Calculated properties

We ran WC on YCu$_5$Te in P4/mmm and found that its E$_f$ is 0.20 eV atom⁻¹.

When Ca$_2$RhNiGe$_2$ in P-4m2 is calculated with HSE, the atomic volume is 19.8 A^3/atom.

We ran r²SCAN on Al5 Ce1 Cu2 in Immm and found that its number of 3p electrons per aluminum atom in filled states is 2.3 and its barycentre of the filled part of the Al 3p band referenced to the Fermi energy is -3.78 eV.

When BaZnIn in C2/m is calculated with HISS, the density of electronic states g(E) within roughly 0.2 eV on either side of the Fermi level is 0.556 states/eV per atom.